According to r²SCAN, Ti5Mn4Ag (P4/mmm, #123) has an energy above hull of 12 meV/atom, a cohesive energy of 4.02 eV/atom, a states at Fermi level of 0.74 per eV per atom, an unenhanced Sommerfeld coefficient of 17.4 mJ/(mol K²) and a density of 6.57 g/cm³.
At the r²SCAN level, Ba8Mg2In (C2/m) shows an energy above hull of 25 meV/atom, a cohesive energy of 2.14 eV/atom, a states at Fermi level of 0.69 per eV per atom, an unenhanced Sommerfeld coefficient of 17.9 mJ/(mol K²) and a density of 3.73 g/cm³.
According to r2SCAN+rVV10, Li2CeThTe4 (P2/m) has an energy above hull of 55 meV/atom, a cohesive energy of 4.37 eV/atom, a states at Fermi level of 0.55 per eV per atom, an unenhanced Sommerfeld coefficient of 10.40 mJ/(mol K²), a density of 6.23 g/cm³ and a formation energy with spin-orbit coupling of -1.374 eV/atom.
At the r²SCAN level, Rh4ZnAl3 (Pmmm) shows an energy above hull of 1 meV/atom, a cohesive energy of 5.29 eV/atom, a states at Fermi level of 0.18 per eV per atom, an unenhanced Sommerfeld coefficient of 3.44 mJ/(mol K²) and a density of 8.78 g/cm³.
At the r²SCAN level, Ca2RhPtZn (Imm2, #44) shows an energy above hull of 0.0 meV/atom, a cohesive energy of 4.10 eV/atom, a states at Fermi level of 0.34 per eV per atom, an unenhanced Sommerfeld coefficient of 4.05 mJ/(mol K²), a density of 7.20 g/cm³ and a formation energy with spin-orbit coupling of -0.727 eV/atom.
At the r²SCAN level, Ca2Pd3ZnSi4 (P-4m2, #115) shows an energy above hull of 53 meV/atom, a cohesive energy of 4.32 eV/atom, a states at Fermi level of 0.35 per eV per atom, an unenhanced Sommerfeld coefficient of 8.4 mJ/(mol K²) and a density of 5.49 g/cm³.
According to r²SCAN, Ag3In3Ga8 (Immm, #71) has an energy above hull of 68 meV/atom, a cohesive energy of 2.71 eV/atom, a states at Fermi level of 0.33 per eV per atom, an unenhanced Sommerfeld coefficient of 10.9 mJ/(mol K²) and a density of 7.44 g/cm³.
At the r2SCAN+rVV10 level, Ca8Bi5As (I-4, #82) shows an energy above hull of 19 meV/atom, a cohesive energy of 3.47 eV/atom, a states at Fermi level of 0.62 per eV per atom, an unenhanced Sommerfeld coefficient of 20.3 mJ/(mol K²), a density of 5.62 g/cm³ and a formation energy with spin-orbit coupling of -1.087 eV/atom.
At the r²SCAN level, NiAlON (P4/nmm, #129) shows an energy above hull of 332 meV/atom, a cohesive energy of 5.29 eV/atom, a states at Fermi level of 0.15 per eV per atom, an unenhanced Sommerfeld coefficient of 1.40 mJ/(mol K²) and a density of 4.72 g/cm³.
According to r²SCAN, Ca2PtGaO6 (P21/c) has an energy above hull of 49 meV/atom, a cohesive energy of 5.02 eV/atom, a states at Fermi level of 0.42 per eV per atom, an unenhanced Sommerfeld coefficient of 10.0 mJ/(mol K²), a density of 6.52 g/cm³ and a formation energy with spin-orbit coupling of -2.070 eV/atom.
According to r²SCAN, MgZr6Bi2 (P-62m, #189) has an energy above hull of 72 meV/atom, a cohesive energy of 4.71 eV/atom, a states at Fermi level of 0.60 per eV per atom, an unenhanced Sommerfeld coefficient of 12.69 mJ/(mol K²), a density of 7.76 g/cm³ and a formation energy with spin-orbit coupling of -0.199 eV/atom.
At the r2SCAN+rVV10 level, Ba3CuAg (C2/m, #12) shows an energy above hull of 30 meV/atom, a cohesive energy of 2.87 eV/atom, a states at Fermi level of 0.81 per eV per atom, an unenhanced Sommerfeld coefficient of 9.50 mJ/(mol K²) and a density of 4.73 g/cm³.